Simulation summary

Crystal & Symmetry & Method & dn_avg/dP [10⁻³ per GPa] & Highest photoelastic stress coefficient [per TPa] & Maximum M2 (longitudinal acoustic mode) [10⁻¹⁵ s³/kg] & Largest Brillouin scattering figure of merit n⁷p²/ρv [10⁻⁹ m² s/kg] \\
\hline
orthorhombic SrSc2O4 (strontium scandate) & Pnma & r2SCAN & 0.93 & 1.18 & 0.11 & 13.1 \\
cubic Sr4LiB3P6 & Im-3m & r2SCAN & 31.57 & 6.16 & 23.22 & 1296.5 \\